Calculated properties

Task: estimate the r2SCAN, for one domain at 0 K result for RbCa(CO3)F (space group P-6m2).
Answer: unsigned longitudinal piezoelectric modulus d in the c direction 0.0 pC/N

Task: estimate the r2SCAN, for one domain at 0 K result for SrSiF6 (space group Cmc2_1).
Answer: unsigned longitudinal piezoelectric modulus d in the c direction 8.6 pC/N

Q: What does r2SCAN, for one domain at 0 K give for SrBr2 (space group Pca2_1)?
A: The unsigned longitudinal piezoelectric modulus d in the c direction is 13.1 pC/N.

Q: What does r2SCAN, for one domain at 0 K give for Mg3TeO6 (space group R3)?
A: The unsigned longitudinal piezoelectric modulus d in the c direction is 2.0 pC/N.

Task: estimate the r2SCAN, for one domain at 0 K result for PbF2 (space group Amm2).
Answer: unsigned longitudinal piezoelectric modulus d in the c direction 52.2 pC/N

Task: estimate the a symmetry test for piezoelectricity result for BaAgBr3 (space group Cmcm).
Answer: unsigned longitudinal piezoelectric modulus d in the c direction 0.0 pC/N, maximum thickness-mode coupling k_t² for longitudinal bulk acoustic waves 0.0 %, d33,max 0.0 pC/N, e33,max 0.00 C/m², g33,max 0 mV m/N and dh 0.0 pC/N

Q: What does r2SCAN, for one domain at 0 K give for NaBa(CO3)F (space group P-6m2)?
A: The unsigned longitudinal piezoelectric modulus d in the c direction is 0.0 pC/N.

Task: estimate the a symmetry test for piezoelectricity result for RbTaOCl4 (space group P2/c).
Answer: unsigned longitudinal piezoelectric modulus d in the c direction 0.0 pC/N, maximum thickness-mode coupling k_t² for longitudinal bulk acoustic waves 0.0 %, d33,max 0.0 pC/N, e33,max 0.00 C/m², largest thin-film transverse piezoelectric coefficient e31,f 0.00 C/m² and g33,max 0 mV m/N